DFT-PBEsol gives TaRuO4 (I41md, tetragonal) (remark: doubtful) a unit cell volume (Z = 4) of 264.8 Å³.
DFT (r2SCAN) gives Ca2MgPd2 (Immm, orthorhombic) a cell volume V (10 atoms) of 226.5 Å³ and a volume per atom of 22.65 Å³.